Computed values

scandium in silver at 550 K was studied in r²SCAN, where its free energy of segregation to grain boundaries equals -0.098 eV, its segregation energy at the deepest site equals -0.180 eV and its volume added per dissolved atom equals 3.355 Å³.
tungsten in titanium at 650 K was studied in r²SCAN, where its free energy of segregation to grain boundaries equals -0.400 eV, its segregation energy at the deepest site equals -0.592 eV and its volume added per dissolved atom equals -2.365 Å³.